Calculations on Ag5Se2Cl in C2/m (+0.8% biaxial strain in the (001) plane) with DFT (r2SCAN) yield an electron effective mass of 0.24 m₀.